Computed values

Ca3Rh6Ge5 (Pmmn) by r2SCAN meta-GGA → formation energy per atom -0.79 eV atom⁻¹